Calculated properties

compound, symmetry, method, remark, result
Gd3MnB7, Cmcm, PBE+U, -, magnetic moment per formula unit 21.14 μB
Na3CrMo2O6, C2/m, OFR2, not the ground state, total spin moment 3.0 μB per formula unit
Sc3PdAl3Ge2, P-62m, r2SCAN, -, net moment per formula unit 0.00 μB
calcium hydride, P63/mmc, HSE06+D3, -, magnetic moment per formula unit 0.00 μB
Pt6PbSn, Fm-3m, r2SCAN, -, net magnetic moment 0.00 μB/formula unit
Nb2Mn, I4/mmm, r2SCAN, -, net moment per formula unit 0.00 μB
Hf2Ta4Rh7Sb6As, P1, r2SCAN, -, total spin moment 0.00 μB per formula unit
CrFe3Pt12, P4/mmm, r2SCAN, -, magnetic moment 0.00 μB per formula unit
Nb3C2, R-3m, r2SCAN, -, net magnetic moment 0.00 μB per formula unit
6H perovskite Ba3Fe2TeO9, -, PBEsol, the magnetic order is undecided, net moment 0.00 μB/formula unit
ZrSn2O6, Pca21, r2SCAN, -, net magnetic moment 0.00 μB/formula unit
Li4RuO5, C2/c, r2SCAN, -, net magnetic moment 0.00 μB per formula unit
NaInSn, P63mc, r2SCAN, -, magnetic moment 0.00 μB per formula unit
KPt3O6, Cmmm, r2SCAN, the magnetic order is undecided, M_tot 0.63 μB per formula unit
monoclinic lithium carbonate, -, PBE, -, total magnetic moment 0.00 μB/formula unit
Mo2V2S3Te5, P3m1, vdW-DF2, another spin order may be lower, total spin moment 1.98 μB/formula unit
MnIrCu2, I4/mmm, vdW-DF-cx, another spin order may be lower, total spin moment 3.85 μB/formula unit
RbSiN2H, Cmce, r²SCAN+rVV10, -, magnetic moment per formula unit 0.00 μB
lutetia, Pnma, HSE06, -, magnetic moment 0.00 μB per formula unit
CdI2-type ferrous bromide, P-3m1, r²SCAN+rVV10, -, total magnetic moment 0.00 μB/formula unit
TiMoC2, I41/amd, PBEsol, -, net moment per formula unit 0.00 μB
Pb7Zr8GeO24, P1, PBEsol, -, total magnetization per formula unit 0.00 Bohr magnetons
Ti2NbVS8, Pmmm, PBE, another spin order may be lower, magnetic moment 1.17 μB per formula unit
Zr3SbN, Cmcm, r2SCAN, -, magnetic moment per formula unit 0.00 μB